According to PBEsol, α-Mg2C3 (under biaxial strain of +2% in the (001) plane) has an energy relative to the unstrained cell of 6.114 meV/atom and a mean in-plane stress, positive in tension of 3.972 GPa.

According to PBEsol, MgZn3S4 [P-43m] (under biaxial strain of -1.5% in the (001) plane) has an energy relative to the unstrained cell of 2.648 meV/atom and a mean in-plane stress, positive in tension of -1.241 GPa.

At the BEEF-vdW level, Sc3CoIn2 [P4/mmm] (+2.4% (110) biaxial strain, out-of-plane dimension fixed) (remark: doubtful) shows an energy relative to the unstrained cell of 11.80 meV/atom.

According to SG4, KZrF5 [Immm] (-1.5% (001) biaxial strain, out-of-plane dimension fixed) has an energy relative to the unstrained cell of 4.050 meV/atom and a mean in-plane stress, positive in tension of -1.663 GPa.

At the CHGNet 0.3.0 (machine-learned potential) level, SiC [Imm2] (under biaxial strain of +2.25% in the (010) plane) shows an energy relative to the unstrained cell of 12.37 meV/atom and a mean in-plane stress, positive in tension of 7.569 GPa.

At the LDA level, NaSrSb [P63/mmc] (uniaxial strain ε = -0.5% along [1-100]) shows an energy relative to the unstrained cell of 0.041 meV/atom and a uniaxial stress, positive in tension of -0.089 GPa.

At the PBEsol level, rutile SnO2 [P42/mnm] (+4.5% shear strain between [001] and [110]) shows an energy relative to the unstrained cell of 6.919 meV/atom and a shear stress of 4.041 GPa.

According to SevenNet-0 (machine-learned potential), BaSr2Ti3O9 [P-3m1] (+2.4% [11-20] uniaxial strain, lateral dimensions fixed) has an energy relative to the unstrained cell of 6.445 meV/atom and a uniaxial stress, positive in tension of 6.726 GPa.

At the MACE-MPA-0 (machine-learned potential) level, CsRbNaYCl6 [F-43m] (under biaxial strain of -0.8% in the (001) plane) shows an energy relative to the unstrained cell of 0.572 meV/atom and a mean in-plane stress, positive in tension of -0.367 GPa.

According to HSE06, Sn7Se5Te2 [R-3m] (+2.25% shear deformation between [11-20] and [0001]) has an energy relative to the unstrained cell of 2.209 meV/atom and a shear stress of 1.094 GPa.

According to r²SCAN, CsKTi2O12I2 [C2] (under biaxial strain of +0.8% in the (001) plane) has an energy relative to the unstrained cell of 0.307 meV/atom and a mean in-plane stress, positive in tension of 0.551 GPa.

According to MACE-MPA-0+D3(BJ) (machine-learned potential), W3MoSe4Te4 [Cm] (uniaxial strain ε = +1% along [100]) has an energy relative to the unstrained cell of 0.386 meV/atom and a uniaxial stress, positive in tension of 0.533 GPa.